First-principles data

compound	symmetry	functional	result
N1 Ti1	Pm3̄m, cubic	DFT-PBEsol	volume of the conventional unit cell (Z = 3) 68.28 Å³
Al2 Co1 Cu1 Ir2	P4mm, tetragonal	DFT-PBEsol	volume of the conventional unit cell 150.3 Å³; number of atoms in the cell 12; volume per atom 12.52 Å³